Simulation summary

Na2U3Se8 (C2/m) was studied in r²SCAN+rVV10, where its field gradient Vzz (Na) equals 0.42 ×10²¹ V/m², its field gradient's asymmetry (Na) equals 0.88, its quadrupole coupling size (Na) equals 1.07 MHz and its highest NQR line (Na) equals 0.597 MHz.

Within DFT-r2SCAN, SnTaSe2 (C2) is found to have a field gradient Vzz (Ta) of 7.02 ×10²¹ V/m², a field gradient's asymmetry (Ta) of 0.45, a quadrupole coupling size (Ta) of 538 MHz and a highest NQR line (Ta) of 113 MHz.

Within DFT-r2SCAN, ScCo2B4 (Immm) is found to have a field gradient Vzz (Sc) of 0.54 ×10²¹ V/m², a field gradient's asymmetry (Sc) of 0.43, a quadrupole coupling size (Sc) of 2.88 MHz, a highest NQR line (Sc) of 0.606 MHz, a field gradient Vzz (Co) of -4.77 ×10²¹ V/m² and a field gradient's asymmetry (Co) of 0.06.

Within DFT-r2SCAN, Li3Cr2HfS6 (C2/m) is found to have a field gradient Vzz (Cr) of 3.11 ×10²¹ V/m², a field gradient's asymmetry (Cr) of 0.07, a quadrupole coupling size (Cr) of 11.3 MHz, a highest NQR line (Cr) of 5.65 MHz, a field gradient Vzz (Hf) of -5.83 ×10²¹ V/m² and a field gradient's asymmetry (Hf) of 0.05.

Within DFT-r2SCAN, Ag7Zn2Al2 (Imm2) is found to have a field gradient Vzz (Al) of 1.39 ×10²¹ V/m², a field gradient's asymmetry (Al) of 0.16, a quadrupole coupling size (Al) of 4.94 MHz and a highest NQR line (Al) of 1.48 MHz.

Within DFT-r2SCAN, orthorhombic LaS2 is found to have a field gradient Vzz (La) of 6.65 ×10²¹ V/m², a field gradient's asymmetry (La) of 0.91, a quadrupole coupling size (La) of 33.1 MHz and a highest NQR line (La) of 6.47 MHz.

Sc3ZrAl8 (R3m) was studied in DFT-r2SCAN, where its field gradient Vzz (Zr) equals 0.11 ×10²¹ V/m², its field gradient's asymmetry (Zr) equals 0.00, its quadrupole coupling size (Zr) equals 0.459 MHz and its highest NQR line (Zr) equals 0.138 MHz.

BiInRuO6 (P-31c) was studied in DFT-r2SCAN, where its field gradient Vzz (O) equals -7.54 ×10²¹ V/m², its field gradient's asymmetry (O) equals 0.94, its quadrupole coupling size (O) equals 4.66 MHz and its highest NQR line (O) equals 1.25 MHz.

Mg3Rh2IrSn3 (P-62m) was studied in DFT-r2SCAN, where its field gradient Vzz (Mg) equals -1.44 ×10²¹ V/m², its field gradient's asymmetry (Mg) equals 0.17, its quadrupole coupling size (Mg) equals 6.95 MHz, its highest NQR line (Mg) equals 2.07 MHz, its field gradient Vzz (Rh) equals 4.65 ×10²¹ V/m² and its field gradient's asymmetry (Rh) equals 0.00.

Within r²SCAN+rVV10, CsHgI (P-3m1) is found to have a field gradient Vzz (Cs) of -3.35 ×10²¹ V/m², a field gradient's asymmetry (Cs) of 0.00, a quadrupole coupling size (Cs) of 0.277 MHz, a highest NQR line (Cs) of 0.059 MHz, a field gradient Vzz (I) of -2.15 ×10²¹ V/m² and a field gradient's asymmetry (I) of 0.00.

Within DFT-r2SCAN, RhIr2Sn4 (C2/m) is found to have a field gradient Vzz (Rh) of -3.43 ×10²¹ V/m² and a field gradient's asymmetry (Rh) of 0.85.

Sr2YHfAs4 (P2/m) was studied in r²SCAN+rVV10, where its field gradient Vzz (Y) equals 0.88 ×10²¹ V/m², its field gradient's asymmetry (Y) equals 0.71, its field gradient Vzz (Hf) equals -4.47 ×10²¹ V/m², its field gradient's asymmetry (Hf) equals 0.20, its quadrupole coupling size (Hf) equals 364 MHz and its highest NQR line (Hf) equals 77.7 MHz.

Ag12Te6Se (R-3) was studied in DFT-r2SCAN, where its field gradient Vzz (Te) equals 13.0 ×10²¹ V/m², its field gradient's asymmetry (Te) equals 0.60, its field gradient Vzz (Se) equals -17.0 ×10²¹ V/m² and its field gradient's asymmetry (Se) equals 0.00.

La12Fe6Sn (Im-3) was studied in DFT-r2SCAN, where its field gradient Vzz (Sn) equals 1.81 ×10²¹ V/m² and its field gradient's asymmetry (Sn) equals 0.63.

YNiGa2Al2 (Cmcm) was studied in DFT-r2SCAN, where its field gradient Vzz (Y) equals 6.88 ×10²¹ V/m², its field gradient's asymmetry (Y) equals 0.27, its field gradient Vzz (Ni) equals 2.39 ×10²¹ V/m², its field gradient's asymmetry (Ni) equals 0.54, its quadrupole coupling size (Ni) equals 9.35 MHz and its highest NQR line (Ni) equals 4.90 MHz.

AgBiSnS3 (P21/m) was studied in r²SCAN+rVV10, where its field gradient Vzz (Ag) equals -5.27 ×10²¹ V/m², its field gradient's asymmetry (Ag) equals 0.67, its field gradient Vzz (Bi) equals 11.3 ×10²¹ V/m², its field gradient's asymmetry (Bi) equals 0.37, its quadrupole coupling size (Bi) equals 115 MHz and its highest NQR line (Bi) equals 19.0 MHz.